Simulation summary

U2YK3S6 (C2/m, monoclinic) by r2SCAN+rVV10 => energy above the hull (EAH) 7 meV per atom, energy of cohesion 5.04 eV per atom, D_calc 4.57 g/cm^3, formation energy with SOC -1.894 eV per atom
MgBa2B6O12 (R-3, rhombohedral) by r²SCAN => energy above the hull (EAH) 0.0 meV per atom, energy of cohesion 6.53 eV per atom, D_calc 3.84 g/cm^3
Mn(C4H4N2)2(SeCN)2 (C2/m) by r2SCAN+rVV10 => energy above the hull (EAH) 265 meV per atom, energy of cohesion 4.91 eV per atom, D_calc 2.10 g/cm^3
CuTbSrSe3 (Cmcm, orthorhombic) by r²SCAN (remark: 4f levels left out) => energy above the hull (EAH) 0.0 meV per atom, D_calc 6.15 g/cm^3
Si3PH9 (P21/c, monoclinic) by r2SCAN+rVV10 => energy above the hull (EAH) 8 meV per atom, energy of cohesion 3.02 eV per atom, D_calc 1.17 g/cm^3
CaTl2GeCl6 (R-3, rhombohedral) by r2SCAN+rVV10 => energy above the hull (EAH) 53 meV per atom, energy of cohesion 3.48 eV per atom, D_calc 4.33 g/cm^3, formation energy with SOC -1.554 eV per atom
Cs2Na12Te7 (P-6) by r2SCAN+rVV10 => energy above the hull (EAH) 0.0 meV per atom, energy of cohesion 2.70 eV per atom, D_calc 3.57 g/cm^3, formation energy with SOC -1.138 eV per atom
AlInZnTeSe3 (P1, triclinic) by r2SCAN+rVV10 => energy above the hull (EAH) 33 meV per atom, energy of cohesion 3.43 eV per atom, D_calc 5.05 g/cm^3, formation energy with SOC -0.754 eV per atom
PuAl2Sr3O9 (P-3m1, trigonal) by r²SCAN => energy above the hull (EAH) 51 meV per atom, energy of cohesion 5.90 eV per atom, D_calc 6.43 g/cm^3, formation energy with SOC -3.167 eV per atom
Ca5SiO4(AsO4)2 (P212121) by r²SCAN => energy above the hull (EAH) 0.0 meV per atom, energy of cohesion 5.54 eV per atom, D_calc 3.44 g/cm^3
apatite-type Eu5P3O12Cl by r²SCAN => energy above the hull (EAH) 0.0 meV per atom, energy of cohesion 5.78 eV per atom, D_calc 5.95 g/cm^3
Ni2CoO2(BO3) (Pbam) by r2SCAN+U => energy above the hull (EAH) 0.0 meV per atom, D_calc 5.51 g/cm^3
UTlTe2Br (P21/m, monoclinic) by r2SCAN+rVV10 => energy above the hull (EAH) 75 meV per atom, energy of cohesion 3.91 eV per atom, D_calc 6.95 g/cm^3, formation energy with SOC -0.927 eV per atom
NbBr2Cl2 (Immm) by r2SCAN+rVV10 => energy above the hull (EAH) 0.0 meV per atom, energy of cohesion 3.82 eV per atom, D_calc 4.03 g/cm^3
NH4MnBr3 (P63, hexagonal) by r2SCAN+U+rVV10 => energy above the hull (EAH) 6 meV per atom, D_calc 3.34 g/cm^3
MnRbICl2 (P21/m, monoclinic) by r2SCAN+U+rVV10 => energy above the hull (EAH) 64 meV per atom, D_calc 3.32 g/cm^3, formation energy with SOC -1.617 eV per atom